Calculated properties

[r2SCAN+rVV10] Rb4Hg3Cl10 in No. 139: E(VB) − E(VB−1) = 0.05 eV
[r²SCAN] ZrB in R-3m: volume per atom = 14 Å^3/atom
[r²SCAN] Cs2RuP4O13 in P-1: largest local spin moment inside an integration sphere = 1.12 μB
[r2SCAN+rVV10] BiInS2 in No. 160: maximum phonon wavenumber = 251 1/cm, frequency of the highest longitudinal optical (LO) mode at the Γ point = 249 1/cm, first moment of the normalized phonon density of states = 122 1/cm, Debye temperature θD from the average phonon frequency = 235 K, E_ZPE = 22.8 meV/atom
[r²SCAN] Cu2ScAlO4 in No. 164: Vzz at the Cu nucleus = -8.08 ×10²¹ V/m², quadrupole asymmetry parameter for copper = 0.00, absolute value of the nuclear quadrupole coupling constant of copper = 43.0 MHz, highest ν_NQR(Cu) = 21.5 MHz, Vzz at the Sc nucleus = 1.34 ×10²¹ V/m², quadrupole asymmetry parameter for scandium = 0.00
[HSE06] Na4Ce3BiS8 in No. 166: calculated E_gap = 3.2 eV
[r²SCAN] Ca5Ag2Si2 in No. 64: Ag 4d orbital occupancy per atom = 9.9, mean energy of the filled silver 4d states measured from the Fermi level = -5.05 eV, Si 3p orbital occupancy per atom = 4.0, mean energy of the filled silicon 3p states measured from the Fermi level = -1.85 eV
[r2SCAN+U] RaVF6 in C2/m: Weiss temperature = 0.58 K